Calculated properties

When antifluorite Mg$_{2}$Si is calculated with r2SCAN0, the zone-centre transverse optical phonon frequency is 288 1/cm. When Mg2Si (Fm-3m) is measured, the zone-centre TO phonon is 271 cm⁻¹ (300 K, dispersive Fourier reflection spectroscopy).
When BaCaMnTe$_{3}$ [Cmcm, no. 63] is calculated with r2SCAN meta-GGA, the magnetic ordering temperature in the mean-field approximation is 150 K, the Curie–Weiss temperature is -195 K, the energy span of the magnon dispersion is 18 meV and the maximum magnon velocity is 12 km/s.
When Na2MnScS4 [P2/m] is calculated with r2SCAN meta-GGA, the magnetic moment at the Mn site is 3.82 Bohr magnetons.
We ran HSE06 hybrid DFT on alpha′-Ca(BH$_{4}$)$_{2}$ and found that its calculated smallest valence-to-conduction band separation at the same k-point is 6.63 eV and its calculated SOC-corrected band gap is 6.63 eV.
We ran r2SCAN meta-GGA on TiCu5Ga2 [P4/mmm] and found that its L* is 75, its a* is -1, its colour coordinate b* is -5 and its CIELAB chroma C* is 5.
When ordered Ga$_{0.25}$Al$_{0.75}$As [P$\bar{4}$3m, no. 215] is calculated with r2SCAN meta-GGA, the explicit (electron-phonon) part of the temperature derivative of the energy gap at 300 K is -0.32 meV/K, the electron-phonon zero-point renormalization of the band gap (fixed lattice) is -60 meV and the electron-phonon renormalization of the band gap at 300 K (fixed lattice) is -125 meV.
When the (110) surface of AuBe [P213] (ending in AuBe over Au) is calculated with r2SCAN meta-GGA, the workfunction is 4.79 eV.
We ran HSE06 hybrid DFT on a (001)-oriented Ca$_{3}$InN$_{3}$ surface [Cmcm, no. 63] (outermost layer Ca$_{3}$InN$_{3}$, subsurface Ca$_{3}$InN$_{3}$, from the bulk band edges) and found that its E$_{vac}$ − E$_{VBM}$ is 3.89 eV.
When Sr2LaSbO6 [R-3] is calculated with r2SCAN shifted to the HSE06 gap, the threshold energy for direct absorption of 1 per micrometer is 6.08 eV, the calculated absorption onset energy minus bandgap is 0.52 eV, the threshold energy for direct absorption of 10 per micrometer is 6.38 eV, the α at 589 nm (direct transitions only) is 0.00 per μm and the ideal solar cell efficiency η (thickness L = 0.5 μm, direct absorption) is 0.0 %.
We ran r2SCAN+rVV10 on ThSe2Cl2 [C2/m] and found that its bulk modulus B$_{0}$ is 21 GPa.
We ran r2SCAN+rVV10 on BaTm2S4 [Pnma] (at 300 K) and found that its κ$_{L}$ along a in a single 100 nm grain is 1.8 W/m-K, its lattice thermal conductivity along the b axis within a single 100 nm grain is 3.9 W/m-K and its lattice contribution to the thermal conductivity along c within one grain of size 100 nm is 1.8 W/m-K.
When Ti2Nb2SeS [Imma] is calculated with r2SCAN+D3(BJ), the electronic DOS in a window of about ±0.4 eV centered on the Fermi energy is 0.590 states/eV per atom.
We ran r2SCAN with HSE06 band edges on a C$_\text{N}$ center in wurtzite-derived Mg$_{2}$SbN$_{3}$ (4a site (0, 0.35, 0.88), in equilibrium with the host's decomposition products) (remark: further charges may be stable) and found that its formation energy with the Fermi level at midgap is 4.66 eV.
When PbGd2Si2S8 [Cc] is calculated with r2SCAN meta-GGA, the per-atom electron population of the occupied Pb(6s) states is 2.0, the centre of gravity of the occupied Pb 6s states with respect to the top of the valence band is -6.69 eV, the per-atom electron population of the occupied Pb(6p) states is 1.4, the per-atom electron population of the occupied Gd(5d) states is 1.7, the per-atom electron population of the occupied Gd(4f) states is 7.1 and the centre of gravity of the occupied Gd 4f states with respect to the top of the valence band is -4.63 eV.
We ran r2SCAN meta-GGA on Hf$_{3}$Mo$_{2}$Ga$_{3}$ [P6$_{3}$/mcm, no. 193] and found that its DOS at E$_{F}$ with SOC is 0.36 per eV per atom.
We ran HSE06+SOC on holes in the valence band of ordered ZnSn$_{0.5}$Si$_{0.5}$P$_{2}$ [I$\bar{4}$, no. 82] and found that its maximum PF/τ at 300 K is 17 ×10¹⁰ W/(m K² s), its maximum PF/τ at 600 K is 51 ×10¹⁰ W/(m K² s) and its maximum PF/τ at 900 K is 87 ×10¹⁰ W/(m K² s).